Computed values

PtHfSi in Pnma, no. 62; DFT-PBEsol; net moment 0.00 μB/formula unit
NiSbSe in P2_13, no. 198; DFT-r2SCAN; total magnetic moment 0.00 μB/formula unit
CrSnO2 in P63/mmc; LDA (VWN); net magnetic moment 2.93 μB/formula unit
Cs3TlPb2C2O6AtF3 in P-6m2, no. 187; DFT-r2SCAN; total spin moment per formula unit 0.00 μB